rhombohedral Cs2Ti(BO3)2 (R-3m, no. 166) by r2SCAN shifted to the HSE06 gap → refractive index in the long-wavelength limit 1.81, high-frequency dielectric constant 3.29, refractive index at a wavelength of 589 nm 1.85, static electronic birefringence 0.110, birefringence (λ = 589 nm) 0.124, Abbe coefficient 27
layered Li2MnO3, at 600 K by r2SCAN+U → phonon thermal conductivity along the a axis 5.5 W m⁻¹ K⁻¹, κ_L along b 5.2 W m⁻¹ K⁻¹, lattice thermal conductivity along the c axis 3.6 W m⁻¹ K⁻¹
hexagonal BaCuAs (P6_3/mmc, no. 194), holes by HSE06 + SOC → maximum PF/τ at 300 K 4.2 ×10¹⁰ W/(m K² s), maximum PF/τ at 600 K 13 ×10¹⁰ W/(m K² s), maximum PF/τ at 900 K 23 ×10¹⁰ W/(m K² s)
orthorhombic CaRuIn4 (Pmma, no. 51) by r2SCAN → G 21.1 GPa, E 57.2 GPa, Poisson's ratio 0.36, density ρ 7.15 g/cm^3, incompressibility K 65.5 GPa, universal anisotropic index 6.2
rhombohedral Ti2PtAl3 (R-3m, no. 166) by SevenNet-0 (machine-learned potential) → arithmetic mean of the Voigt and Reuss shear moduli 57.10 GPa, VRH Young's modulus 151.2 GPa, C11 216.8 GPa, C12 106.1 GPa, C13 99.14 GPa, C33 245.4 GPa
CaCdC2O6 (R-3) by evGW0@r2SCAN → theoretical bandgap 6.59 eV
C18H22MgO14 (P-1) by r2SCAN+rVV10 → n(H 1s) per atom summed over filled states 0.5, occupied H 1s band center relative to the valence band maximum -6.45 eV, n(C 2p) per atom summed over filled states 2.6, occupied C 2p band center relative to the valence band maximum -5.08 eV, n(O 2p) per atom summed over filled states 4.8, occupied O 2p band center relative to the valence band maximum -4.26 eV
monoclinic Zr3NiGa3 (C2/m, no. 12) by r2SCAN → formation enthalpy -0.67 eV per atom